Calculated properties

At the r2SCAN+rVV10 level, In<sub>2</sub>SiSeS<sub>2</sub> (P-1) shows a mean electron effective mass of 0.47 electron masses.
At the r²SCAN level, CrAmOS2 (C2/m) shows a mean electron effective mass of 7.90 electron masses.
According to r2SCAN+U, o-MnTbO<sub>3</sub> has a mean electron effective mass of 1.50 electron masses.
At the r2SCAN+rVV10 level, MgTeCl<sub>6</sub> (C2/m) shows a mean electron effective mass of 0.98 electron masses.
According to r²SCAN, Rb2ZrCl2F4 (C2/m) has a mean electron effective mass of 12.00 electron masses.
At the r2SCAN+U level, CrSc<sub>3</sub>Na<sub>3</sub>O<sub>8</sub> (R-3m) shows a mean electron effective mass of 16.00 electron masses.
According to r2SCAN-L, Zn2HfSnO6 (R3) has a mean electron effective mass of 0.31 electron masses.
At the r2SCAN+rVV10 level, Zn(NO3)2·2H2O (P21/c) shows a mean electron effective mass of 5.80 electron masses.
At the r²SCAN level, BeCuRbSe<sub>2</sub> (Cmme) shows a mean electron effective mass of 0.52 electron masses.
According to r²SCAN, CsTlSe<sub>2</sub>O<sub>8</sub> (R-3) has a mean electron effective mass of 0.75 electron masses.
At the GGA-PBEsol level, CdGaCsCl<sub>6</sub> (P312) shows a mean electron effective mass of 0.68 electron masses.
At the r2SCAN+rVV10 level, TeSe<sub>2</sub> (P2) shows a mean electron effective mass of 0.20 electron masses.